Calculated properties

compound & symmetry & functional & reflectivity at 450 nm [%] & reflectivity at 550 nm [%] & reflectivity at 633 nm [%] & reflectivity at 650 nm [%] \\
\hline
orthorhombic Ba$_2$Zn$_3$Ga$_5$ & Ibam & r²SCAN & 55 & 55 & 55 & 55 \\